Computed values

When orthorhombic Y3SbO7 [Cmcm, No. 63] is calculated with HSE06 hybrid DFT, the theoretical E_gap is 4.86 eV.

When CaPdRhP2 [I-4m2] is calculated with r2SCAN meta-GGA, the average DOS within approximately ±0.2 eV of the Fermi level is 0.482 states/eV per atom, the direction-averaged Drude plasma frequency is 3.886 eV, the in-plane Drude plasma frequency is 2.906 eV, the bare c-axis plasma frequency ω_p,c is 5.332 eV, the ρ_0λ averaged over transport directions is 18.29 10⁻¹⁶ Ω m² and the bulk resistivity × MFP, basal plane is 29.31 10⁻¹⁶ Ω m².

When trigonal GdCu3(OH)6Cl3 [P-3m1, No. 164] is calculated with HSE06 hybrid DFT, the theoretical smallest valence-to-conduction band separation at the same k-point is 3.99 eV.

We ran r2SCAN meta-GGA on tetragonal Ag3Au4Sn [I4/mmm, No. 139] and found that its volume-normalized absorption cross section of a small nanosphere in water (400–700 nm) is 23 μm²/μm³ and its volume-normalized absorption cross section of a small nanosphere in water (700–1350 nm) is 2.5 μm²/μm³.

We ran r²SCAN+U shifted to the HSE06 gap on trigonal CeVSbO6 [P-31c, No. 163] and found that its refractive index in the long-wavelength limit is 2.50, its ε_inf is 6.24, its RI at 589 nm is 2.32, its zero-frequency electronic birefringence Δn(0) is 0.093, its 589 nm birefringence is 0.053 and its optical absorption edge at 1 μm⁻¹ (direct transitions only) is 1.45 eV.

When the (10-1) face of monoclinic SrTaF7 [P21/m, No. 11] (F termination above 2 F, F, Ta, Sr and 2 F, from the bulk band edges) is calculated with HSE06 hybrid DFT, the CBM depth below vacuum is 3.17 eV.

We ran r2SCAN meta-GGA on orthorhombic CdBe3S3Se [Pmm2, No. 25] (-1.5% axial strain in the [100] direction) and found that its cell volume per atom is 17.3 Å³/atom.

When hexagonal CrTi3C2N2 [P-6m2, No. 187] is calculated with MACE-MPA-0 (machine-learned potential), the isotropic shear modulus μ (Hill approximation) is 110.4 GPa, the Young's modulus (Voigt–Reuss–Hill average) is 292.2 GPa, the stiffness matrix element C11 is 468.6 GPa, the stiffness matrix element C12 is 184.4 GPa, the stiffness matrix element C13 is 159.1 GPa and the stiffness matrix element C33 is 538.2 GPa.